In5LaMg (P4/mmm) was studied in r2SCAN (remark: metallic, and in good metals electrons carry most of the heat), where its Pugh's ductility index (B/G) equals 2.00, its longitudinal wave speed c_L equals 3.48 km s⁻¹, its transverse wave speed c_T equals 1.91 km s⁻¹, its average speed of sound equals 2.13 km s⁻¹, its θ_Debye equals 211 K and its glass limit of κ_lat equals 0.45 W/m-K.

SrInF5 (C2/c) was studied in r2SCAN, where its Pugh's ductility index (B/G) equals 2.88, its longitudinal wave speed c_L equals 4.95 km s⁻¹, its transverse wave speed c_T equals 2.41 km s⁻¹, its average speed of sound equals 2.71 km s⁻¹, its θ_Debye equals 309 K and its glass limit of κ_lat equals 0.80 W/m-K.

Within r2SCAN, Ta3MoS6 (P6322) (remark: metallic, and in good metals electrons carry most of the heat) is found to have a Pugh's ductility index (B/G) of 1.40, a longitudinal wave speed c_L of 5.43 km s⁻¹, a transverse wave speed c_T of 3.28 km s⁻¹, an average speed of sound of 3.63 km s⁻¹, a θ_Debye of 415 K and a glass limit of κ_lat of 0.98 W/m-K.

C12H11IO4 (P-1) was studied in r²SCAN+rVV10, where its Pugh's ductility index (B/G) equals 2.03, its longitudinal wave speed c_L equals 3.09 km s⁻¹, its transverse wave speed c_T equals 1.68 km s⁻¹, its average speed of sound equals 1.88 km s⁻¹, its θ_Debye equals 258 K and its glass limit of κ_lat equals 0.76 W/m-K.

Within r2SCAN, MoSi6V2 (C222) (remark: metallic, and in good metals electrons carry most of the heat) is found to have a Pugh's ductility index (B/G) of 1.18, a longitudinal wave speed c_L of 8.90 km s⁻¹, a transverse wave speed c_T of 5.61 km s⁻¹, an average speed of sound of 6.17 km s⁻¹, a θ_Debye of 786 K and a glass limit of κ_lat of 2.0 W/m-K.

FeRu2Zr3 (P4/mmm) was studied in r2SCAN (remark: metallic, and in good metals electrons carry most of the heat), where its Pugh's ductility index (B/G) equals 2.16, its longitudinal wave speed c_L equals 5.64 km s⁻¹, its transverse wave speed c_T equals 3.01 km s⁻¹, its average speed of sound equals 3.37 km s⁻¹, its θ_Debye equals 390 K and its glass limit of κ_lat equals 0.98 W/m-K.

Within r2SCAN, Ta2O5 (tantalum pentoxide) (Pbam) is found to have a Pugh's ductility index (B/G) of 1.02, a longitudinal wave speed c_L of 2.94 km s⁻¹, a transverse wave speed c_T of 1.91 km s⁻¹, an average speed of sound of 2.10 km s⁻¹, a θ_Debye of 242 K and a glass limit of κ_lat of 0.56 W/m-K. In experiments on Ta2O5 (phase not stated), the longitudinal speed of sound is 4.8 km/s (textured sputtered film, surface acoustic waves) and the transverse speed of sound is 2.6 km/s (textured sputtered film, surface acoustic waves).

Al7Au2Mg3 (R-3m) was studied in r2SCAN (remark: metallic, and in good metals electrons carry most of the heat), where its Pugh's ductility index (B/G) equals 2.81, its longitudinal wave speed c_L equals 4.87 km s⁻¹, its transverse wave speed c_T equals 2.39 km s⁻¹, its average speed of sound equals 2.69 km s⁻¹, its θ_Debye equals 304 K and its glass limit of κ_lat equals 0.78 W/m-K.